Computed values

DFT-HSE06 run on Cu2InGaS4 (I-4), (101) surface, ending in Cu over S and Cu, from the bulk band edges finished: E_vac − E_CBM = 4.3 eV
DFT-HSE06 run on LaSe2 (P21/c), (001) surface, ending in LaSe2 over LaSe2, LaSe2, LaSe2 and LaSe, from the bulk band edges finished: E_vac − E_CBM = 3.8 eV
DFT-HSE06 run on monoclinic Ba3 Ga10 Ge1 O20 (C2/m, no. 12), (110)-oriented surface, top layer O, then Ga and O, from the bulk band edges finished: E_vac − E_CBM = 3.2 eV
DFT (LDA) run on monoclinic Hf1 Pt3 Se8 (C2/m, no. 12), 2D form, 1 monolayer finished: E_vac − E_CBM = 4.8 eV
DFT-HSE06 run on monoclinic barium bromosilicate (Ba5SiO4Br6) (C2/c, no. 15), (001)-oriented surface, top layer a half layer of Br, then Ba, from the bulk band edges finished: E_vac − E_CBM = 0.5 eV
DFT-HSE06 run on monoclinic Mn3 O8 Zn3 (C2/m, no. 12), (11-1)-oriented surface, top layer Mn2O4, then Zn, from the bulk band edges finished: E_vac − E_CBM = 5.5 eV
r2SCAN+rVV10 run on monoclinic Ag1 Nb2 P1 S10 (C2/c, no. 15), (100)-oriented surface, top layer S, then Ag, from the bulk band edges finished: E_vac − E_CBM = 4.0 eV
DFT-HSE06 run on cubic S1 Se3 Zn4 (P-43m, no. 215), (110)-oriented surface, top layer Zn2SeS, then Zn2Se2, from the bulk band edges finished: E_vac − E_CBM = 3.8 eV
DFT-r2SCAN run on olivine-type Mg2GeS4, (121)-oriented surface, top layer S, then 2 S, from the bulk band edges finished: E_vac − E_CBM = 4.1 eV
DFT-r2SCAN run on orthorhombic As1 Be1 Ge1 P1 (I212121, no. 24), (001)-oriented surface, top layer a half layer of As, then BeGe, from the bulk band edges finished: E_vac − E_CBM = 4.5 eV
DFT-HSE06 run on trigonal As2 Co1 O6 (P-31m, no. 162), (10-11)-oriented surface, top layer a half layer of Co, then O, from the bulk band edges finished: E_vac − E_CBM = 4.8 eV
r2SCAN+rVV10 run on tetragonal Ag2 Ge1 Mg1 Te4 (I-42m, no. 121), (110)-oriented surface, top layer Te, then 2 Ag, from the bulk band edges finished: E_vac − E_CBM = 5.2 eV